AM05 gives PdFe2Te4 (space group C2/m) (udud magnetic order) a largest local spin magnetic moment μ_spin of 0.985 μB.
DFT (r2SCAN) predicts that UFe3B2 (space group P6/mmm) has a main Raman peak position of 512 cm^-1.